DFT results

VW5Mo2 in I4/mmm | DFT-r2SCAN | enthalpy of formation -0.05 eV atom⁻¹
Cr2ZrSe4 in C2/m | DFT-r2SCAN | volume dependence of the magnetic moment, ∂ln m/∂ln V 0.39 | bulk modulus (K) 69.0 GPa
CuAlS2(101) (I-42d)/ScAl3N4(010) (Cm) [wurtzite (11-20)] stack | r2SCAN+rVV10 with HSE06 band edges | band offset VBM(CuAlS2) − VBM(ScAl3N4) 1.39 eV | band offset CBM(CuAlS2) − CBM(ScAl3N4) -0.52 eV
Cs2WOCl5 in I4mm | r2SCAN+U+rVV10 shifted to the HSE06 gap | optical absorption edge at 1 μm⁻¹ (direct transitions only) 3.11 eV | calculated offset of the absorption onset above the band gap 0.40 eV | optical absorption edge at 10 μm⁻¹ (direct transitions only) 4.23 eV | direct absorption coefficient at 589 nm 0.00 per μm | theoretical maximum power conversion efficiency of a 0.5 μm thick solar cell from direct absorption 1.8 %
Ag4Y3SbO4S4 in I4mm | DFT-r2SCAN | effective mass of electrons 0.55 mₑ
orthorhombic FeTe2 | DFT-r2SCAN | enthalpy of formation -0.07 eV atom⁻¹ [lab value: formation enthalpy = -17.3 kcal/mol, or -0.25 eV/atom (ε, 298 K)]
GaAl2CrS6 in C2/c | DFT-r2SCAN | vibrational free energy F_vib at T = 50 K 48 meV atom⁻¹ | vibrational free energy F_vib at T = 100 K 46 meV atom⁻¹ | vibrational free energy F_vib at T = 200 K 34 meV atom⁻¹ | vibrational free energy F_vib at T = 298 K 13 meV atom⁻¹ | vibrational free energy F_vib at T = 600 K -92 meV atom⁻¹ | vibrational free energy F_vib at T = 1000 K -289 meV atom⁻¹
MgRhPuO6 in P-31c | DFT-r2SCAN | Rh–O nearest-neighbor distance 2.01 Å | Pu–O nearest-neighbor distance 2.03 Å | Mg–O nearest-neighbor distance 2.11 Å
SrGaAs in Pnma, electrons | r2SCAN + spin-orbit coupling (remark: The undoped crystal's own electrons and holes change the coefficient by 10 μV/K or more up to 10²⁰ per cm³ at 300 K, up to 10²⁰ at 600 K and up to 10²⁰ at 900 K, and the second set's often at heavier doping and lower temperature too. Those values, of which some even have their sign reversed, hang on the overlap, and on giving electrons and holes the same relaxation time. r2SCAN can close a real gap. HSE06 gives these bands no gap) | maximum S²σ/τ at 300 K 11 ×10¹⁰ W/(m K² s) | maximum S²σ/τ at 600 K 32 ×10¹⁰ W/(m K² s) | maximum S²σ/τ at 900 K 52 ×10¹⁰ W/(m K² s)
CuAlZrS4 in Imma | r2SCAN + spin-orbit coupling (remark: The undoped crystal's own electrons and holes change the coefficient by 10 μV/K or more up to 10¹⁸ per cm³ at 300 K, up to 10¹⁹ at 600 K and up to 10²⁰ at 900 K, and the second set's often at heavier doping and lower temperature too. Those values, of which some even have their sign reversed, hang on the gap, and on giving electrons and holes the same relaxation time. r2SCAN usually makes a gap too narrow. HSE06 gives these bands a gap of 0.86 eV) | a-axis electrical conductivity per relaxation time σ/τ of the undoped material at 300 K 0.043 ×10¹⁸ per Ω m s | a-axis electrical conductivity per relaxation time σ/τ of the undoped material at 600 K 0.95 ×10¹⁸ per Ω m s | a-axis electrical conductivity per relaxation time σ/τ of the undoped material at 900 K 3.2 ×10¹⁸ per Ω m s | ratio of b-axis electrical conductivity to relaxation time at 300 K without doping 0.016 ×10¹⁸ per Ω m s | ratio of b-axis electrical conductivity to relaxation time at 600 K without doping 0.39 ×10¹⁸ per Ω m s | ratio of b-axis electrical conductivity to relaxation time at 900 K without doping 1.6 ×10¹⁸ per Ω m s
Ti2AsH in Cmcm, (150) face | DFT-r2SCAN | work function φ 3.91 eV
AlB2-type ZrB2 | DFT-r2SCAN (remark: without LO-TO splitting) | ω_max(Γ) 776 cm-1